Calculated properties

Q: What does r2SCAN give for the complex formed by S at a substitutional site and Ga at a substitutional site (S_Si–Ga_Si) in diamond cubic Si in Fd-3m, No. 227?
A: The trap level Et − Ev (+/0) is 0.63 eV.

Q: What does r²SCAN with HSE06 band edges give for a N monovacancy (V_N) in MgSrP₃O₂N₅ in P2₁/c, No. 14 (site multiplicity 4, Wyckoff letter e, coordinates 0.32 0.02 0.7) (remark: further charges may be stable)?
A: The trap level Et − Ev (+/0) is 2.95 eV, the trap depth Ec − Et (+/0) is 2.67 eV, the trap level Et − Ev (0/−) is 3.15 eV and the trap depth Ec − Et (0/−) is 2.46 eV.

Q: What does HSE06 give for O on the F site (O_F) in MoTmO₄F in C2/m, No. 12 (remark: 4f levels left out)?
A: The trap level Et − Ev (0/−) is 3.00 eV and the trap depth Ec − Et (0/−) is 2.22 eV.

Task: estimate the r²SCAN+rVV10 with HSE06 band edges result for substitutional Cl on the Se site (Cl_Se) in TeSe in P1, No. 1 (on the 1a site, fractional coordinates 0.5, 0.23, 0.68) (remark: further charges may be stable).
Answer: trap level Et − Ev (+/0) 0.65 eV and trap depth Ec − Et (+/0) 0.37 eV